{"formula": "CdPb₂S₄Sn", "sg": "#166", "xc": "r2SCAN+SOC", "hole mass (harmonic mean over directions) [m_e]": 0.268}
{"formula": "NbRhSi", "sg": "F-43m", "xc": "PBEsol", "hole mass (harmonic mean over directions) [m_e]": 0.390, "shear modulus (Hill average) [GPa]": 81.51, "Young's modulus (Hill average) [GPa]": 215.4, "elastic constant C11 [GPa]": 281.2, "elastic constant C12 [GPa]": 160.9}
{"formula": "AlB₂N₂P", "sg": "#156", "xc": "r²SCAN", "remark": "doubtful", "hole mass (harmonic mean over directions) [m_e]": 0.364}
{"formula": "BInN₂", "sg": "#115", "xc": "LDA", "hole mass (harmonic mean over directions) [m_e]": 0.311}
{"formula": "ScTlS2", "sg": "R-3m", "xc": "vdW-DF3-opt1", "hole mass (harmonic mean over directions) [m_e]": 0.305}
{"formula": "Xe", "sg": "#225", "case": "at 8 GPa", "xc": "TASK", "hole mass (harmonic mean over directions) [m_e]": 0.725}
{"formula": "AsP₂SbSi₂Zn₂", "sg": "#5", "xc": "r²SCAN", "hole mass (harmonic mean over directions) [m_e]": 0.217, "highest zone-centre vibration of the computed cell [cm⁻¹]": 441.7, "energy of mixing from ZnSiPAs and ZnSiPSb in the I212121 structure [meV/atom]": 5.186}
{"formula": "Cd₄STe₅Zn₂", "sg": "#156", "xc": "r²SCAN", "hole mass (harmonic mean over directions) [m_e]": 0.257}